DFT results

Task: estimate the DFT-r2SCAN result for Y$_{2}$TaNbO$_{8}$ (C2, monoclinic).
Answer: volume of the unit cell 294.7 Å³ and number of atoms in the cell 24

Q: What does DFT-PBEsol give for MgZnHg$_{4}$S$_{5}$Se (Cm, monoclinic)?
A: The volume of the unit cell is 582.0 Å³, the number of formula units Z is 2 and the volume per atom is 24.25 Å³.

Q: What does DFT-r2SCAN give for Ni$_{5}$PdB$_{6}$ (Cm, monoclinic)?
A: The volume of the unit cell (24 atoms) is 219.2 Å³.

Task: estimate the r²SCAN+rVV10 result for Rb2KPa3S8 (R3m).
Answer: volume of the unit cell (hexagonal axes) 1370 Å³ and number of formula units Z 3

Task: estimate the MACE-MPA-0 (machine-learned potential) result for Ca3Ag2Zn (P4/mmm).
Answer: volume of the unit cell (6 atoms) 153.5 Å³ and volume per atom 25.58 Å³

Task: estimate the r²SCAN+rVV10 result for Hg$_{2}$SbBr (Pmma, orthorhombic).
Answer: volume of the unit cell (8 atoms) 256.9 Å³ and volume per atom 32.11 Å³

Q: What does DFT-r2SCAN give for KLu3F10 (P63mc)?
A: The volume of the unit cell (Z = 4) is 729.7 Å³.

Task: estimate the EAM (force field) result for CoCu$_{2}$ (P-3m1, trigonal).
Answer: volume of the unit cell (Z = 1) 34.79 Å³